First-principles data

Fe4 Ta1 V1 (space group F-43m, no. 216) by r²SCAN => formation energy -0.02 eV atom⁻¹
langasite-type Ba3Co3(TeO6)(PO4)2 by r2SCAN+U and HSE06 => ν of the strongest IR band 989 cm-1, intensity of the strongest IR band 2469 km/mol, summed IR intensity ΣI_IR 14224 km/mol, highest polar LO phonon frequency 1097 cm-1
La1 P1 Zn5 (space group P4/mmm, no. 123) by HISS+SOC => cell volume per atom 20.5 Å^3/atom
monoclinic MoO2(10-1)/monoclinic Ca3V2O8(100) by r2SCAN+rVV10 => minimum interfacial distance 1.93 angstrom, dipole-induced potential shift at the interface 0.578 eV
ordered Mg0.75Hg0.25S (space group P-43m, no. 215) by r2SCAN with independent particles and HSE06's gap, where absorption reaches 1 per μm => E(α = 1 μm⁻¹) 3.01 eV
La1 O6 Pb1 Sb1 (space group P312, no. 149) by PET-MAD-S 1.6 (machine-learned potential) => modulus of rigidity (Hill average) 50.90 GPa, VRH Young's modulus 134.4 GPa, elastic constant C11 232.1 GPa, elastic constant C12 125.7 GPa, elastic constant C13 84.58 GPa, elastic constant C33 136.2 GPa
Cs1 Ni1 Pu1 S3 (space group Cmcm, no. 63) by r2SCAN+rVV10 => on-site magnetic moment m_Ni -1.02 Bohr magnetons, on-site magnetic moment m_Pu 4.20 Bohr magnetons
As1 Bi2 Hf4 P1 (space group P-3m1, no. 164) by r²SCAN (remark: metallic, and in good metals electrons carry most of the heat) => Pugh's ductility index (B/G) 1.86, speed of sound (longitudinal) 4.12 km s⁻¹, v_t 2.31 km s⁻¹, average sound velocity 2.57 km s⁻¹, θ_D 273 K, κ_min 0.62 W m⁻¹ K⁻¹
K1 S2 Y1 (space group R-3m, no. 166) by r2SCAN+rVV10 => average electron effective mass 0.57 mₑ
Y3Mn2C6 (space group P63/m) by r²SCAN => stiffness coefficient c11 250 GPa, stiffness coefficient c12 123 GPa, stiffness coefficient c13 57.6 GPa, stiffness coefficient c33 286 GPa, stiffness coefficient c44 50.6 GPa
C16H14N2O3 (space group P-1) by r2SCAN+rVV10 => convex hull distance ΔE_hull 220 meV/atom, atomization energy per atom 5.14 eV atom⁻¹, mass density 1.44 g/cm³
In3GaP3As (space group P3m1), neutral P vacancy (next to 4 In), 32-atom cell, from the pure elements by WC (remark: doubtful: it includes the strain energy of another functional's geometry) => energy of formation 2.18 eV
Ba2AuN (space group R-3m) by r2SCAN+rVV10 shifted to the HSE06 gap => calculated absorption edge offset above E_g 0.10 eV, E_onset (direct absorption, α = 10/μm) 1.76 eV, α at 589 nm (direct transitions only) 22 per μm, theoretical maximum power conversion efficiency of a 0.5 μm thick solar cell from direct absorption 29.1 %
ordered Ga0.5Al0.5Sb (space group I-42d, no. 122), Al antisite on the Ga site, in the growth environment that most promotes this defect by r2SCAN+rVV10 with HSE06 band edges => formation energy E_f of the defect with charge 0 for a Fermi level at the top of the valence band 0.01 eV
Rb2MoO2S2 (space group C2/c) by HSE => calculated smallest valence-to-conduction band separation at the same k-point 3.15 eV, calculated SOC-corrected band gap 2.90 eV
Al1 Cr2 Fe1 (space group F-43m, no. 216) by SevenNet-0 (machine-learned potential) (remark: without LO-TO splitting) => highest phonon wavenumber at q = 0 (without LO–TO splitting) 309 cm-1
Ag2 I4 Li1 Na1 (space group I-42m, no. 121) by optB88-vdW => average electron effective mass 0.26 mₑ
ordered MgTe0.75Se0.25 (space group R3m, no. 160) by r²SCAN => r²SCAN energy gap without spin-orbit interaction 2.62 eV
O4 Pt1 V1 (space group Cmmm, no. 65) by r²SCAN => net magnetization 0.00 μB/atom
Ag1 Au1 Cs4 P2 (space group C2/m, no. 12) by r2SCAN+rVV10 => mean Bader charge on cesium atoms 0.70 e, mean Bader charge on silver atoms -0.15 e, mean Bader charge on gold atoms -0.53 e, mean Bader charge on phosphorus atoms -1.07 e
Fe1 Li2 O6 Pu1 (space group R3, no. 146) by r2SCAN+U => main component V_zz of the EFG tensor at Fe -0.44 ×10²¹ V/m², asymmetry parameter of the electric field gradient at Fe 0.00
LaAsP4 (space group P21/m) by r2SCAN shifted to the HSE06 gap => refractive index n (λ → ∞) 3.27, optical permittivity ε_opt 10.7, refractive index at 589 nm 3.73, birefringence Δn at long wavelengths 0.196, Δn at 589 nm 0.385, E_onset (direct absorption, α = 1/μm) 1.46 eV
Al2 Ba3 F12 (space group Pnnm, no. 58) by r²SCAN => optical permittivity ε_opt 2.28, ε_ion 7.96, n 1.51, n_max − n_min 0.004, reflectivity below the band gap 0.041, electronic polarisability 17.0 Å³ per formula unit
Cu1 Sc1 Y2 (space group P4mm, no. 99) by GGA-PBEsol => softest optical mode frequency at q = 0 (negative if unstable) 95.09 cm-1, phonon-limited basal-plane resistivity at 300 K 58.55 μΩ·cm, phonon-limited electrical resistivity ρ_c at 300 K 172.4 μΩ·cm, electron-phonon mass enhancement parameter λ 0.720, electronic mean free path at T = 300 K 1.833 nm